Simulation summary

Formula	Space group	Functional	Remark	Result
DyAlO3	Pnma	HSE06	other calculations of this phase find no net moment	total magnetic moment 5.0 μB per formula unit
K₂Na₂Mg₃H₁₀	I4/mmm, No. 139	r2SCAN	-	total magnetic moment per formula unit 0.00 μB
Ba2USbSe6	P21/c	r2SCAN+rVV10	-	total spin moment 0.00 μB/formula unit
ZrSeS	P-3m1	r2SCAN+rVV10	-	magnetic moment per formula unit 0.00 μB
rozenite (FeSO₄·4H₂O)	-	r2SCAN+U+rVV10	the magnetic order is undecided	magnetic moment per formula unit 0.00 μB
Zn₃Fe₂Al₄Te₁₂	I4̄2m, No. 121	r2SCAN+rVV10	-	magnetic moment 0.00 μB/formula unit
AuCu3-type LuPt₃	-	optB88-vdW	-	net magnetic moment 0.00 μB per formula unit
Hf₇Ni₈Sn₄Sb₄	I4̄m2, No. 119	r2SCAN+rVV10	-	net moment 0.00 μB/formula unit
alpha-Cr₂O₃	-	LC-ωPBE	not the ground state	total spin moment 6.0 μB per formula unit
Mn₁₃Pd₇Cu	Imm2, No. 44	r2SCAN	-	total spin moment per formula unit 4.03 μB
LiGaGe	P6₃mc, No. 186	r2SCAN	-	total spin moment 0.00 μB per formula unit
PrNi₅	P6/mmm, No. 191	AM05	4f moments left out	magnetic moment per formula unit 1.30 μB
Cs₂CaCuCl₆	I4/mmm, No. 139	r2SCAN+rVV10	-	total spin moment 0.00 μB/formula unit
MnAsO₄·H₂O	C2/c, No. 15	r2SCAN	-	net moment per formula unit 0.00 μB
VSe₂	P6₃/mmc, No. 194	r2SCAN+D3(BJ)	other calculations of this phase find no net moment	total magnetic moment 1.03 μB per formula unit
V₄I₅Br₃	Cm, No. 8	HSE06+D3(BJ)	not the ground state	magnetic moment 12.0 μB/formula unit
Co₂Zn₂Ni₃	R3m, No. 160	PBEsol	doubtful; another spin order may be lower	total magnetic moment 4.86 μB/formula unit
Hf₂TaN₃	P3̄m1, No. 164	r2SCAN	-	net moment 0.00 μB/formula unit
Ba2GeS4	Pnma	r2SCAN	-	net magnetic moment 0.00 μB/formula unit
Ra₂LaBiO₆	I4/m, No. 87	r2SCAN	-	total spin moment 0.00 μB/formula unit
La₁₃Rh₄Bi₉Te₄	R3, No. 146	r2SCAN	-	total spin moment 0.00 μB/formula unit
Si₃BC₃N	R3m, No. 160	PBEsol	-	net magnetic moment 0.00 μB per formula unit
Ca₄GeSeS₄	I4, No. 79	HSE06	-	total spin moment per formula unit 0.00 μB
Co₂Ni₂ZnSn₁₁	P2/m, No. 10	PBE	-	total magnetic moment per formula unit 0.00 μB